DFT results

[r2SCAN+rVV10] cubic NbP (Fm-3m): theoretical density = 6.37 g cm⁻³, cohesive energy = 5.88 eV per atom, density of states at the Fermi level = 0.69 per eV per atom [experiment: NbP (tetragonal, I41md): density = 6.5 g/cm³ (298 K)]